Calculated properties

| Crystal | Space group | Method | Permittivity at 633 nm (ε1) | Permittivity at 633 nm (ε2) |
|---|---|---|---|---|
| MoZnAl₂ | I4/mmm | r²SCAN | 26 | 10 |
| La₃Pt₂Cu₂Ge₄ | Immm | r²SCAN | 2.3 | 12 |